{"compound": "GaAl3As4 (gallium aluminum arsenide)", "space_group": "R3m, #160", "method": "PET-MAD-S 1.6 (machine-learned potential)", "unit cell volume (hexagonal axes) [Å³]": 549.4, "number of formula units Z": 3}
{"compound": "Cr2Ni2C (chromium nickel carbide)", "space_group": "R-3m, #166", "method": "DFT (r2SCAN)", "volume of the conventional unit cell (hexagonal axes, 15 atoms) [Å³]": 152.1}
{"compound": "zinc-blende AlP", "space_group": "F-43m, #216", "method": "PET-MAD-S 1.6 (machine-learned potential)", "unit cell volume (Z = 4) [Å³]": 164.2}
{"compound": "SbVO4", "space_group": "Cmc21", "method": "MACE-MPA-0 (machine-learned potential)", "cell volume V (24 atoms) [Å³]": 353.7}